* Ba$_2$InSn$_3$ intermetallic (Cm): PET-OMat-S (machine-learned potential) (remark: without LO-TO splitting) highest phonon wavenumber at q = 0 (without LO–TO splitting) 132 1/cm
* Fe$_9$Co$_2$Ni intermetallic (P4/mmm): DFT-PBEsol (remark: without LO-TO splitting) highest phonon wavenumber at q = 0 (without LO–TO splitting) 319 1/cm
* PtSeO$_4$ (Cmcm): DFT-PBEsol (remark: without LO-TO splitting) highest phonon wavenumber at q = 0 (without LO–TO splitting) 789 1/cm
* Zr$_3$Co$_4$Ge$_4$ (zirconium cobalt germanide) (Immm), (001)-plane biaxial strain: -2.4%, cell clamped out of plane: PET-OMat-S (machine-learned potential) (remark: without LO-TO splitting) highest phonon wavenumber at q = 0 (without LO–TO splitting) 328 1/cm
* MoCuZn intermetallic (P4mm): DFT-HSE06 (remark: without LO-TO splitting) highest phonon wavenumber at q = 0 (without LO–TO splitting) 244 1/cm
* Ba$_5$Pt$_2$O$_9$ (barium platinum oxide) (P321): DFT-r2SCAN (remark: without LO-TO splitting) highest phonon wavenumber at q = 0 (without LO–TO splitting) 603 1/cm
* ZrNi$_2$Ge$_3$ (zirconium nickel germanide) (I4/mmm): PET-OMat-S (machine-learned potential) (remark: without LO-TO splitting) highest phonon wavenumber at q = 0 (without LO–TO splitting) 334 1/cm
* Mg$_2$NiCu$_3$ intermetallic (R-3m): DFT-r2SCAN (remark: without LO-TO splitting) highest phonon wavenumber at q = 0 (without LO–TO splitting) 321 1/cm
* MgScO(BO3) (Pnma): DFT-r2SCAN (remark: without LO-TO splitting) highest phonon wavenumber at q = 0 (without LO–TO splitting) 1375 1/cm
* BaTi6O13 (P-1): DFT-r2SCAN (remark: without LO-TO splitting) highest phonon wavenumber at q = 0 (without LO–TO splitting) 848 1/cm
* W$_2$Ta$_3$ intermetallic (C2/m), cell parameters taken from Nb$_2$Ta$_3$: SevenNet-0 (machine-learned potential) (remark: without LO-TO splitting) highest phonon wavenumber at q = 0 (without LO–TO splitting) 133 1/cm
* CBr$_4$N$_2$S$_3$ (Pna2$_1$), at 1 gigapascals: PET-OMAD-S+D3(BJ) (machine-learned potential) (remark: without LO-TO splitting) highest phonon wavenumber at q = 0 (without LO–TO splitting) 1334 1/cm
* Co-åkermanite (Ca$_2$CoSi$_2$O$_7$): r2SCAN+U (remark: without LO-TO splitting) highest phonon wavenumber at q = 0 (without LO–TO splitting) 1028 1/cm
* Cu$_3$Ga$_3$SiSe$_8$ (P-4): DFT-HSE06 (remark: without LO-TO splitting) highest phonon wavenumber at q = 0 (without LO–TO splitting) 433 1/cm
* C$_6$H$_2$Cl$_2$O$_4$ (P2$_1$/c), at 1.5 gigapascals: rVV10 (remark: without LO-TO splitting) highest phonon wavenumber at q = 0 (without LO–TO splitting) 3050 1/cm
* NiPt$_5$Cu$_4$Ga$_2$ intermetallic (C2/m), at 12 gigapascals: DFT-r2SCAN (remark: without LO-TO splitting) highest phonon wavenumber at q = 0 (without LO–TO splitting) 267 1/cm